Simulation summary

Compound & Space group & Functional & Remark & Magnetic moment per formula unit [μB] \\
\hline
NiCl$_{2}$ & Imm2, No. 44 & r²SCAN+U+rVV10 & - & 0.00 \\
Ti$_{6}$Ga$_{2}$C & P$\bar{3}$m1, No. 164 & r2SCAN & - & 0.00 \\
AgHgCl$_{4}$ & P2$_{1}$/c, No. 14 & r²SCAN+rVV10 & the magnetic order is undecided & 0.00 \\
LiCoGe$_{2}$ & Fm$\bar{3}$m, No. 225 & r2SCAN & - & 0.00 \\
AgZn$_{5}$C$_{3}$ & P3m1, No. 156 & r2SCAN & - & 0.00 \\
NbZrVN3 & Fmm2 & HSE06 & - & 0.00 \\
SrZrGe2O7 & P21/c & r²SCAN+rVV10 & - & 0.00 \\
SrCo$_{6}$As$_{2}$ & P4/mmm, No. 123 & PBEsol & another spin order may be lower & 7.25 \\
AgHg2FeTe4 & I-42m & r²SCAN+rVV10 & - & 0.00 \\
Lu2Cr3O12 & Pbcn & r2SCAN & - & 0.00 \\
GaAs$_{3}$O$_{9}$ & C2/c, No. 15 & r²SCAN+U & - & 0.00 \\
cubic Nd$_{2}$O$_{3}$ & - & r²SCANh & 4f moments left out & 0.00 \\
Ca$_{16}$MnSi$_{7}$O$_{32}$ & P1, No. 1 & r2SCAN & the magnetic order is undecided & 3.00 \\
CaMn$_{2}$Bi$_{2}$ & P$\bar{3}$m1, No. 164 & r2SCAN & - & 0.00 \\
YMnTlO4 & P4/nmm & PBE+U & another spin order may be lower & 3.00 \\
NbReO$_{4}$Br$_{4}$ & C2, No. 5 & r²SCAN+rVV10 & - & 0.00 \\
SrAs$_{2}$ & P2$_{1}$/c, No. 14 & r²SCAN+rVV10 & - & 0.00 \\
NpNSe & P4/nmm, No. 129 & r2SCAN & - & 0.00 \\
AgCuSb2Se4 & P21/m & r²SCAN+D4 & - & 0.00 \\
La2SnAs & Cmcm & r2SCAN & - & 0.00 \\
Ca$_{3}$LaPd$_{4}$ & Im$\bar{3}$m, No. 229 & r2SCAN & - & 0.00 \\
La4AgIn & P4/mmm & r2SCAN & - & 0.00 \\
Ba$_{2}$Mn$_{2}$CuAlP$_{4}$ & Pccm, No. 49 & r2SCAN & - & 0.00 \\
Tl4CePu3O12 & C2/m & r²SCAN+U & - & 0.00 \\